DFT results

formula & symmetry & theory & C_abs/V of a small sphere in water (400–700 nm) [μm²/μm³] & C_abs/V of a small sphere in water (700–1350 nm) [μm²/μm³] \\
\hline
LaMn2C2 & Fddd & r²SCAN & 15 & 5.9 \\
Pd9AuIn2 & P4/mmm & r²SCAN & 20 & 4.4 \\
Rh6IrPt5 & Immm & r²SCAN & 7.5 & 1.5 \\
Ge5Te6 & C2/m & r2SCAN+rVV10 & 9.1 & 2.8 \\
ordered Sr0.5Ca2.5Cd2 & P4/mmm & r²SCAN & 43 & 6.9 \\
Pd2Au & I4/mmm & r²SCAN & 19 & 3.8 \\
NbCuGa & I4/mmm & r²SCAN & 12 & 5.3 \\
AuSb3 & R-3m & r2SCAN+rVV10 & 4.5 & 1.3 \\
Mg4BiSbN & Cmcm & r²SCAN & 7.4 & 15 \\
ScHfCS & P-3m1 & r²SCAN & 15 & 9.6 \\
Ti2Ni3Rh3 & Pmmm & r²SCAN & 6.8 & 2.3 \\
V5Mn3 & P4/mmm & r²SCAN & 9.2 & 4.1 \\
Pt6InSb & P4/mmm & r²SCAN & 9.1 & 2.0 \\
Ca2Ga7Ge & P-4m2 & r²SCAN & 9.8 & 3.6 \\
Ba2Ag3Zn2 & C2/m & r²SCAN & 26 & 5.9 \\
HfZr2Pt2 & P4/mbm & r²SCAN & 17 & 4.0 \\
La2Ga3Si & Pmm2 & r²SCAN & 14 & 3.6 \\
DyRhBi & P-62m & r²SCAN & 11 & 4.5 \\
La2Rh3ZnSb4 & P-4m2 & r²SCAN & 16 & 7.7 \\
Zr2Rh4Pd2B & I4/mmm & r²SCAN & 7.7 & 2.6 \\
Y5PtSe4 & I4/mmm & r²SCAN & 28 & 13 \\
Ca2Mg3Rh & R-3m & r²SCAN & 22 & 5.6 \\
Ca2NiPt3Al4 & P-4m2 & r²SCAN & 26 & 4.2 \\
Co2ZnGa & I4/mmm & r²SCAN & 17 & 5.4 \\
filled beta-Mn-type Mo3Pt2N & - & r²SCAN & 8.3 & 2.6 \\
Pd6Cu2Si & P42/mnm & r²SCAN & 19 & 4.5 \\